Calculated properties

Q: What does r2SCAN+rVV10 give for BaIn<sub>2</sub>I<sub>6</sub> (R3)?
A: The total magnetic moment is 0.00 μB per formula unit.